{"formula": "La2Ag3Sn2", "sg": "C2/m", "xc": "DFT (r2SCAN)", "shear modulus G [GPa]": 22.7, "Young's modulus [GPa]": 61.2, "Poisson ratio": 0.35, "ρ_calc [g/cc]": 7.84, "K [GPa]": 66.0, "Ranganathan–Ostoja-Starzewski anisotropy index": 1.1}
{"formula": "MgNi4As2", "sg": "P42/mnm", "xc": "DFT (r2SCAN)", "bulk resistivity times mean free path along the axis where the product is largest [×10⁻¹⁶ Ω m²]": 17.1}
{"formula": "Fe3GaGe2", "sg": "P6/mmm", "case": "(10-10) slab", "xc": "DFT (r2SCAN)", "workfunction [eV]": 4.53}
{"formula": "Hf2Ni2InBi", "sg": "I-42d", "case": "for T = 300 K", "xc": "DFT (r2SCAN)", "wavenumber below which modes carry 50% of the heat in a polycrystal with 100 nm grains [cm-1]": 77, "wavenumber below which modes carry 90% of the heat in a polycrystal with 100 nm grains [cm-1]": 124}